Simulation summary

1. Rb2SnGeSbBi (space group Cm, no. 8): TASK computed electronic band gap 0.67 eV
2. Np2CrTl2S6 (space group C2/m, no. 12): r2SCAN+rVV10 mean Bader atomic volume of thallium 31.1 Å³, mean Bader atomic volume of chromium 10.3 Å³, mean Bader atomic volume of neptunium 19.7 Å³, mean Bader atomic volume of sulfur 28.4 Å³
3. ZnTmCsSe3 (space group Cmcm, no. 63), Cs-site vacancy (VCs): DD-RSH-CAM (remark: further charges may be stable; 4f levels left out) ε(0/-) − E_v 0.20 eV, E_c − ε(0/-) 3.46 eV
4. CoScC2 (space group P4/nmm, no. 129), (100) surface, terminated by CoScC2 over CoScC2: r2SCAN surface energy 2.38 J m⁻²
5. K3PbIrO6 (space group R-3c): r2SCAN electron effective mass m* 11.00 m_0
6. rock-salt rubidium chloride (space group Fm-3m, no. 225): r2SCAN+rVV10 bulk elastic modulus 19 GPa; vs experimental value: bulk modulus 15.58 GPa (rock salt, 298 K, isothermal, from single-crystal elastic constants, ultrasonic pulse)
7. Gd4GaSbS9 (space group Aea2), 121Sb Mössbauer spectrum: r2SCAN Sb isomer shift relative to InSb -4.54 mm/s, quadrupolar coupling constant at the Sb nucleus 11.22 mm/s, V_zz at the Sb nucleus -25.6 ×10²¹ V/m², η of the EFG at Sb 0.67
8. Mg2BO3F (space group R-3c, no. 167): HSE06+BSE E_b^exc of the direct-exciton ground state 1.708 eV, photon energy of the first optically allowed exciton resonance 4.862 eV, BSE refractive index at 589 nm 1.443
9. PbCa3O5 (space group P-43m, no. 215): r2SCAN lowest optical-branch frequency at the BZ center (negative for an imaginary mode) -60.73 cm-1, birefringence (n_e − n_o) 0.000
10. scheelite-type zirconium germanate, Rh dopant on a Zr site (RhZr), 1/8 substitution: r2SCAN+rVV10 substitution energy 11.52 eV
11. Cu9Mn3La2As7 (space group P-6, no. 174): r2SCAN C11 164 GPa, C12 69.5 GPa, C13 64.7 GPa, C33 183 GPa, C44 40.6 GPa
12. La3Si2 (space group P4/mbm, no. 127): r2SCAN+D3 total magnetic moment per atom 0.14 Bohr magnetons per atom